Crystal  Space group  Functional  Remark  Result
CoNi3Ag2  P2/m, monoclinic  HSE06 hybrid DFT  doubtful: the cell isn't fully relaxed; another spin order may be lower  net moment 4.83 μB per formula unit
Ba2Ni2OS2F2  I4/mmm, tetragonal  RPBE  another spin order may be lower  magnetic moment per formula unit 2.14 μB
BaNiScTe3  C2/m  r²SCAN+rVV10  -  net magnetic moment per formula unit 0.00 μB
VPt  Pm-3m  OFR2  -  net magnetic moment 2.26 μB per formula unit
MoAu5  P-62m, hexagonal  HSE06 hybrid DFT  doubtful: the run may have ended in a false, metastable or unconverged electronic or spin state; another spin order may be lower  magnetic moment per formula unit 1.13 μB
LiMnCrS4  Imma, orthorhombic  DFT (PBE)  -  magnetic moment 6.00 μB/formula unit
sodium aluminum sulfate  C2, monoclinic  r2SCAN meta-GGA  -  magnetic moment 0.00 μB/formula unit
hexagonal Mn3Ge  P63/mmc  r2SCAN meta-GGA  -  net magnetic moment 10.40 μB per formula unit
Ca5Mo2As4S2  C2/m, monoclinic  r2SCAN meta-GGA  -  net magnetic moment per formula unit 0.00 μB
Lu3AlO6  R-3  r²SCAN+rVV10  -  net moment 0.00 μB per formula unit
CaFe2Al3  P4/mmm, tetragonal  DFT (PBEsol)  doubtful: it relaxed to a cell whose proportions differ from the given one's by over 8%; another spin order may be lower  magnetic moment 1.11 μB per formula unit
CrFePd8Au2  Fmmm, orthorhombic  HISS  not the ground state  magnetic moment per formula unit 7.92 μB
Ca3Sn2As2Se2  P-3m1, trigonal  r2SCAN meta-GGA  -  total magnetic moment 0.00 μB per formula unit
Sr2LaPt  Pnma, orthorhombic  r2SCAN meta-GGA  -  total magnetic moment 0.30 μB/formula unit
K2AgPbF8  P-1  r2SCAN meta-GGA  -  total spin moment per formula unit 1.00 μB
Sr4ZnO5  Cmcm, orthorhombic  r2SCAN meta-GGA  -  net moment 0.00 μB/formula unit
Bi2GaAlO6  Cm, monoclinic  r²SCAN+rVV10  -  total spin moment 0.00 μB/formula unit
Ag2Hg2SiSeS4  P1  r2SCAN meta-GGA  -  total spin moment 0.00 μB/formula unit
Fe3Sn  P63/mmc, hexagonal  WC  -  net moment 6.54 μB/formula unit
Ti2Ta3  R-3m  r²SCAN+rVV10  -  net moment 0.00 μB per formula unit
SrSnS3  Pnma, orthorhombic  r²SCAN+rVV10  -  net moment per formula unit 0.00 μB
Ca3CoGaO6  R-3c  r2SCAN meta-GGA  -  magnetic moment 0.00 μB/formula unit
europium monoxide  R3m, rhombohedral  r2SCAN meta-GGA  not the ground state  magnetic moment 0.00 μB/formula unit
MnFeGe2  P4/mmm, tetragonal  PBEsol+SOC  other calculations of this phase find no net moment  net magnetic moment per formula unit 0.69 μB
GdPdAl  P-62m, hexagonal  r2SCAN meta-GGA  the magnetic order is undecided  net magnetic moment per formula unit 7.37 μB
MoRe5B2  Amm2, orthorhombic  r2SCAN meta-GGA  -  total spin moment per formula unit 0.00 μB
Fe2Ni  I4/mmm  WC  -  total magnetic moment per formula unit 5.60 μB
Fe5Al2  R-3m, rhombohedral  r²SCAN-L  -  total magnetic moment 10.56 μB/formula unit
Tb4Zr2N5  P3m1, trigonal  r2SCAN meta-GGA  4f moments left out  total spin moment 0.00 μB per formula unit
ScCo8Ni3Ga4  R-3m  DFT (PBE)  another spin order may be lower  net magnetic moment 8.38 μB/formula unit
YbTcIrSi2  I-4m2, tetragonal  r2SCAN meta-GGA  -  magnetic moment per formula unit 0.00 μB
Ba2HgSb2  Ibam, orthorhombic  DFT (PBE)  -  total magnetic moment 0.00 μB per formula unit